formula, symmetry, system, theory, result
BaSrTe2, "P4/mmm, no. 123", at 1 GPa, r2SCAN, unit cell dimension a 4.834 Å; cell parameter along the c axis 6.835 Å; ρ_calc 4.993 g/cc; average nearest-neighbour interatomic distance 3.417 Å; distance from strontium to the closest atom in its first coordination shell 3.417 Å; largest Sr–ligand distance in the first coordination shell 3.418 Å
La6(NH2)2As5, C2/m, (001) surface, r²SCAN+D4, electron work function 2.13 eV